r2SCAN run on HgZn5Te6 (space group P1, triclinic) finished: crystal density = 6.671 g/cm³, average nearest-neighbor distance ⟨d_NN⟩ = 2.696 Å, cell parameter a = 4.370 Å, unit-cell parameter b = 7.490 Å, c lattice constant = 10.73 Å, mean distance between the Te site and its first-shell neighbors = 2.718 Å
r²SCAN+rVV10 run on BiCe2I2 (space group R-3m, rhombohedral) finished: density of states at the Fermi level with spin-orbit coupling = 0.83 per eV per atom
r2SCAN run on BaO3 (space group Aea2) finished: cell parameter a = 5.865 Å, unit-cell parameter b = 7.222 Å, c lattice constant = 6.332 Å, crystal density = 4.589 g/cm³, average nearest-neighbor distance ⟨d_NN⟩ = 1.757 Å, shortest Ba–neighbor distance in the first coordination shell = 2.686 Å
LDA run on AlCoSi (space group P21/m, monoclinic), at 6 GPa finished: DOS within ~0.2 eV of E_F = 0.467 states/eV per atom
r²SCAN+U run on MoNaRb2F6 (space group Fm-3m, cubic) finished: phonon free energy at 50 K = 39 meV per atom, phonon free energy at 100 K = 35 meV per atom, phonon free energy at 200 K = 16 meV per atom, phonon free energy at 298 K = -12 meV per atom, phonon free energy at 600 K = -140 meV per atom, phonon free energy at 1000 K = -368 meV per atom
HSE06 run on ErH3 (space group P-3c1), holes finished: Seebeck coefficient at 600 K and a carrier concentration of 1e+18 cm⁻³ = 59 uV/K, Seebeck coefficient at 600 K and a carrier concentration of 1e+19 cm⁻³ = 192 uV/K, Seebeck coefficient at 600 K and a carrier concentration of 1e+20 cm⁻³ = 89 uV/K
r²SCAN shifted to the HSE06 gap run on BaMn2AsP (space group I4mm) finished: computed blueshift of the absorption onset from the bandgap = 0.17 eV, direct optical absorption onset E_onset at 10 μm⁻¹ = 1.91 eV, direct contribution to the absorption coefficient at 589 nm = 18 per μm, ideal solar cell efficiency for a 0.5 μm thick absorber with direct absorption only = 27.0 %
r2SCAN run on Ga2Ca4Si5 (space group P2/m, monoclinic) finished: ε_1 at 633 nm = 3.1, imaginary dielectric function ε_2(633 nm) = 16
HSE06 run on Cs4NdPm3Se8 (space group R-3m) (remark: 4f levels left out) finished: computed electronic band gap = 2.56 eV
r²SCAN+rVV10 run on FeInO (space group P4/mmm) finished: (ρλ)_max (worst transport axis) = 77.7 ×10⁻¹⁶ Ω m²
r²SCAN+rVV10 run on CaLiNa2Cl5 (space group Cmc21, orthorhombic) finished: energy above hull (E_hull) = 49 meV per atom, atomization energy per atom = 3.72 eV per atom, crystal density = 2.16 g/cm³
r2SCAN run on Ce3Ra4O10 (space group I4/mmm, tetragonal) finished: computed electronic band gap = 2.55 eV